Simulation summary

* NbH2/4H-SiC(000-1): r2SCAN interface energy 1.26 J/m²
* Ta5Si3/Si(001): r2SCAN interface energy 1.63 J/m²
* MoNi3/AlAs(001): r2SCAN interface energy 0.97 J/m²
* Gd5Si3 on Si(111), with segregated B: r2SCAN interface energy 0.09 J/m²
* VB2/c-BN(001): r2SCAN interface energy 4.31 J/m²
* HfB2 on AlN(10-10): r2SCAN interface energy 3.46 J/m²
* Zr3Ir on 4H-SiC(000-1): r2SCAN interface energy 0.63 J/m²
* YH2/Si(001): r2SCAN interface energy 0.09 J/m²